compound & symmetry & theory & result \\
\hline
AuSBr & P21/c, no. 14 & r2SCAN+rVV10 & unit cell volume (Z = 4) 296.6 Å³ \\
Sr5VSb4 & P-6m2, no. 187 & r²SCAN & conventional cell volume 356.8 Å³; number of formula units Z 1 \\
Ca2GaSi & Amm2 & r²SCAN & volume of the unit cell (8 atoms) 199.8 Å³; volume per atom 24.97 Å³ \\
Li2Ni3O2F4 & C2/m & r2SCAN+U & unit cell volume 860.6 Å³; number of formula units Z 8 \\
MgIrO4 & Pnc2 & r²SCAN & volume of the unit cell 127.9 Å³; number of formula units Z 2 \\
CaAg3Zn2 & Cmmm, no. 65 & PBEsol & unit cell volume 223.4 Å³; number of atoms in the cell 12; volume per atom 18.62 Å³ \\
H3InNF3 & Aem2 & PBEsol+D3(BJ) & cell volume V 330.2 Å³; number of formula units Z 4 \\
Li3YN2 & Ia-3 & r²SCAN & unit cell volume 1139 Å³; number of formula units Z 16 \\